First-principles data

With r²SCAN0, we obtain for Cs2TeI6 (space group Fm-3m) a unit-cell volume of 1666 Å³ and a number of formula units Z of 4.

Calculations on Pb3SnCd2Se6 (space group P-3m1) with DFT (PBEsol) yield a unit-cell volume of 622.7 Å³ and a number of atoms in the cell of 24.

Calculations on B4AsP3 (space group Pmn21, #31) with hybrid DFT (HSE06) yield a unit-cell volume (16 atoms) of 192.6 Å³.

With DFT (r2SCAN), we obtain for stannite-type Ag2ZnSnS4 a unit-cell volume (16 atoms) of 366.3 Å³.